Compound & Symmetry & Functional & Result \\
\hline
ZnSe & P63mc & PET-MAD-S 1.6+D3(BJ) (machine-learned potential) & volume of the unit cell 447.0 Å³; number of atoms in the cell 20; volume per atom 22.35 Å³ \\
beta-K₂CO₃ & - & PBEsol+D3(BJ) & unit cell volume (24 atoms) 351.5 Å³ \\
V₃Se₂S₂ & Cm & MACE-MPA-0 (machine-learned potential) & volume of the unit cell (Z = 2) 235.2 Å³ \\
Rh₃Ga & I4/mmm & DFT-PBEsol & volume of the conventional unit cell (Z = 2) 109.4 Å³ \\
Au₃Cu₃Sn₂ & Amm2 & PET-OMat-S (machine-learned potential) & volume of the unit cell (16 atoms) 280.1 Å³; volume per atom 17.51 Å³ \\
SrB₂TeO₆ & R3̄ & DFT-r2SCAN & unit cell volume (hexagonal axes) 383.4 Å³; number of formula units Z 3 \\
SnZrMoSe₆ & P3m1 & r2SCAN+rVV10 & volume of the conventional unit cell 216.1 Å³; number of formula units Z 1 \\
Cs₂Ru(NO)Cl₅·2H₂O & P2₁/c & DFT-r2SCAN & conventional cell volume (64 atoms) 1322 Å³ \\
Fe₂SiGe & P4/mmm & DFT-r2SCAN & volume of the conventional unit cell 43.64 Å³; number of atoms in the cell 4; volume per atom 10.91 Å³ \\
CsAuZrN2 & P-4m2 & DFT-PBE & unit cell volume (5 atoms) 113.1 Å³ \\
KTlSc₂S₄ & P6̄m2 & DFT-r2SCAN & cell volume V (Z = 1) 184.8 Å³ \\
FeCo3Ni4B4 & Amm2 & DFT-r2SCAN & conventional cell volume (Z = 2) 208.2 Å³ \\
PtAl4Si & R-3m & MACE-MPA-0 (machine-learned potential) & cell volume (hexagonal axes) 315.4 Å³; number of formula units Z 3 \\
MgSbAs & Pna21 & MS2 & conventional cell volume (Z = 4) 369.9 Å³; volume per atom 30.83 Å³ \\
penroseite (NiSe₂) & - & DFT-r2SCAN & volume of the conventional unit cell 219.0 Å³; number of atoms in the cell 12 \\
MoIr₃ & Cmcm & DFT-r2SCAN & unit cell volume (16 atoms) 230.1 Å³ \\
CsCl-type InLa & Pm-3m & r2SCAN+D3(BJ) & cell volume (Z = 1) 60.85 Å³ \\
rock-salt HfN & Fm3̄m & DFT-PBE & unit cell volume 94.00 Å³; number of formula units Z 4 \\
HfTaSi & P4/nmm & DFT-r2SCAN & cell volume V (Z = 2) 106.2 Å³ \\
HfTe & P6̄m2 & DFT (LDA) & cell volume V (2 atoms) 44.12 Å³ \\
In₂Al₃P₂As₃ & R3m & MACE-MPA-0 (machine-learned potential) & volume of the unit cell (hexagonal axes) 735.7 Å³; number of atoms in the cell 30 \\
YbH₄P₂ & I4₁/amd & DFT-r2SCAN & unit cell volume 448.5 Å³; number of atoms in the cell 28; volume per atom 16.02 Å³ \\
NiSe & Fm3̄m & DFT-PBEsol & cell volume V 117.6 Å³; number of atoms in the cell 8 \\
α-PbO2-type SnO₂ & - & PET-OMAD-S (machine-learned potential) & unit cell volume 143.1 Å³; number of atoms in the cell 12; volume per atom 11.92 Å³ \\